Formula, Symmetry, Functional, Remark, Result
CuSbSe2 (copper antimony diselenide), R3m, DFT-PBE, -, "volume of the conventional unit cell (hexagonal axes, Z = 3) 321.6 Å³"
MnVSi2, P21, DFT-PBEsol, -, unit cell volume 96.85 Å³; number of formula units Z 2
CGe3, P3m1, DFT-PBEsol, -, volume of the unit cell (8 atoms) 137.2 Å³
La2Ni, I4/mcm, HSEsol, -, unit cell volume 311.8 Å³; number of atoms in the cell 12; volume per atom 25.98 Å³
Ge12PbSn3, P3m1, DFT-PBEsol, -, cell volume 415.8 Å³; number of atoms in the cell 16
iseite (Mn2Mo3O8), -, PBE+U, it relaxed far from the starting structure, unit-cell volume 336.2 Å³; number of formula units Z 2
Fe2FrTe3, Cmcm, r²SCAN+rVV10, -, cell volume 802.8 Å³; number of formula units Z 4; volume per atom 33.45 Å³
CoGe2Ni2Ti, P4mm, HSE12s, doubtful, unit cell volume 85.57 Å³; number of formula units Z 1